Simulation summary

Formula	Space group	Case	Functional	Result
VMoRh₆	P4/mmm	-	r2SCAN	⟨V_Bader⟩(V) 9.3 Å^3; ⟨V_Bader⟩(Mo) 12.4 Å^3; ⟨V_Bader⟩(Rh) 14.7 Å^3
BaCoOS	Cmcm	-	r2SCAN and HSE06	ε_∞ 5.05; lattice contribution to the static dielectric constant 8.86; optical refractive index 2.25; birefringence 0.121; normal-incidence reflectance below the band gap 0.147; electronic polarizability 10.5 Å³ per formula unit
RbCuSe	P-6m2	-	r2SCANh	computed bandgap energy 1.10 eV
(10-10) Ti₅Si₃B surface	P6₃/mcm	Si-terminated, with Ti beneath	r2SCAN	outward displacement of the outermost Si atoms relative to the slab centre -0.05 Å